DFT results

HSE06 predicts that the Te 3d5/2 level in tellurite (TeO2) has a binding energy relative to the valence band maximum of 571.21 eV.